With r²SCAN, we obtain for Sc2TaMoC4 (P2/m) a net magnetic moment of 0.00 μB/formula unit.

With r²SCAN, we obtain for FeCoNiAl (F4̄3m, #216) a net moment of 5.34 μB/formula unit.

With r²SCAN, we obtain for Ba₂Sc₂Te₅ (C2/m, #12) a net magnetic moment of 0.00 μB per formula unit.

With PBEsol, we obtain for MnPt₄Co₄ (I4/mmm, #139) (remark: another spin order may be lower) a magnetic moment of 11.41 μB/formula unit.